Computed values

## CaIrInGa (#12)
r²SCAN results
intensity reflection coefficient at 450 nm: 48 %
intensity reflection coefficient at 550 nm: 50 %
intensity reflection coefficient at 633 nm: 50 %
intensity reflection coefficient at 650 nm: 51 %

## CrIrBe4 (#216)
r²SCAN results
intensity reflection coefficient at 450 nm: 43 %
intensity reflection coefficient at 550 nm: 49 %
intensity reflection coefficient at 633 nm: 45 %
intensity reflection coefficient at 650 nm: 45 %

## Ba2Ca3Zn2 (#65)
r²SCAN results
intensity reflection coefficient at 450 nm: 46 %
intensity reflection coefficient at 550 nm: 60 %
intensity reflection coefficient at 633 nm: 65 %
intensity reflection coefficient at 650 nm: 66 %

## Cu3Si (#139)
r²SCAN results
intensity reflection coefficient at 450 nm: 51 %
intensity reflection coefficient at 550 nm: 62 %
intensity reflection coefficient at 633 nm: 77 %
intensity reflection coefficient at 650 nm: 79 %

## NdTl3 (Pm-3m)
r²SCAN results
intensity reflection coefficient at 450 nm: 59 %
intensity reflection coefficient at 550 nm: 71 %
intensity reflection coefficient at 633 nm: 72 %
intensity reflection coefficient at 650 nm: 71 %

## YMgAu4Ga2 (R-3m)
r²SCAN results
intensity reflection coefficient at 450 nm: 54 %
intensity reflection coefficient at 550 nm: 64 %
intensity reflection coefficient at 633 nm: 77 %
intensity reflection coefficient at 650 nm: 78 %

## RhIn5 (#51)
r²SCAN results
intensity reflection coefficient at 450 nm: 67 %
intensity reflection coefficient at 550 nm: 69 %
intensity reflection coefficient at 633 nm: 71 %
intensity reflection coefficient at 650 nm: 71 %

## AgPdF5 (Immm)
r²SCAN results
intensity reflection coefficient at 450 nm: 38 %
intensity reflection coefficient at 550 nm: 37 %
intensity reflection coefficient at 633 nm: 33 %
intensity reflection coefficient at 650 nm: 32 %

## CuZn3 (#59)
r²SCAN results
intensity reflection coefficient at 450 nm: 67 %
intensity reflection coefficient at 550 nm: 58 %
intensity reflection coefficient at 633 nm: 42 %
intensity reflection coefficient at 650 nm: 36 %

## LaIrGe3 (I4mm)
r²SCAN results
intensity reflection coefficient at 450 nm: 50 %
intensity reflection coefficient at 550 nm: 53 %
intensity reflection coefficient at 633 nm: 55 %
intensity reflection coefficient at 650 nm: 56 %

## YScCu2Si2 (#164)
r²SCAN results
intensity reflection coefficient at 450 nm: 37 %
intensity reflection coefficient at 550 nm: 47 %
intensity reflection coefficient at 633 nm: 58 %
intensity reflection coefficient at 650 nm: 59 %

## PdPt2As (#63)
r²SCAN results
intensity reflection coefficient at 450 nm: 52 %
intensity reflection coefficient at 550 nm: 54 %
intensity reflection coefficient at 633 nm: 58 %
intensity reflection coefficient at 650 nm: 58 %

## MoBi2S (#12)
r2SCAN+rVV10 results
intensity reflection coefficient at 450 nm: 51 %
intensity reflection coefficient at 550 nm: 54 %
intensity reflection coefficient at 633 nm: 55 %
intensity reflection coefficient at 650 nm: 55 %

## Mg4Au3As (#166)
r²SCAN results
intensity reflection coefficient at 450 nm: 65 %
intensity reflection coefficient at 550 nm: 72 %
intensity reflection coefficient at 633 nm: 77 %
intensity reflection coefficient at 650 nm: 78 %

## Pt6AuZn5 (Immm)
r²SCAN results
intensity reflection coefficient at 450 nm: 52 %
intensity reflection coefficient at 550 nm: 57 %
intensity reflection coefficient at 633 nm: 59 %
intensity reflection coefficient at 650 nm: 59 %

## Dy2B4C (#71)
r²SCAN results
intensity reflection coefficient at 450 nm: 39 %
intensity reflection coefficient at 550 nm: 38 %
intensity reflection coefficient at 633 nm: 50 %
intensity reflection coefficient at 650 nm: 52 %

## La3Au2Ga3 (#63)
r²SCAN results
intensity reflection coefficient at 450 nm: 48 %
intensity reflection coefficient at 550 nm: 52 %
intensity reflection coefficient at 633 nm: 52 %
intensity reflection coefficient at 650 nm: 52 %

## Rh4PtZn5 (P4/mmm)
r²SCAN results
intensity reflection coefficient at 450 nm: 52 %
intensity reflection coefficient at 550 nm: 52 %
intensity reflection coefficient at 633 nm: 51 %
intensity reflection coefficient at 650 nm: 51 %

## Sr4PtAu3 (#25)
r²SCAN results
intensity reflection coefficient at 450 nm: 37 %
intensity reflection coefficient at 550 nm: 37 %
intensity reflection coefficient at 633 nm: 40 %
intensity reflection coefficient at 650 nm: 40 %

## Sr3Ga3Al2 (#63)
r²SCAN results
intensity reflection coefficient at 450 nm: 60 %
intensity reflection coefficient at 550 nm: 55 %
intensity reflection coefficient at 633 nm: 54 %
intensity reflection coefficient at 650 nm: 54 %

## Sc8C4N (#166)
r²SCAN results
intensity reflection coefficient at 450 nm: 33 %
intensity reflection coefficient at 550 nm: 42 %
intensity reflection coefficient at 633 nm: 40 %
intensity reflection coefficient at 650 nm: 39 %

## La3Pt4Ge4 (#71)
r²SCAN results
intensity reflection coefficient at 450 nm: 38 %
intensity reflection coefficient at 550 nm: 37 %
intensity reflection coefficient at 633 nm: 44 %
intensity reflection coefficient at 650 nm: 45 %

## Pt7SnSb2 (#139)
r²SCAN results
intensity reflection coefficient at 450 nm: 54 %
intensity reflection coefficient at 550 nm: 59 %
intensity reflection coefficient at 633 nm: 62 %
intensity reflection coefficient at 650 nm: 63 %

## Y3Mg3RhPtCu (#174)
r²SCAN results
intensity reflection coefficient at 450 nm: 54 %
intensity reflection coefficient at 550 nm: 59 %
intensity reflection coefficient at 633 nm: 61 %
intensity reflection coefficient at 650 nm: 61 %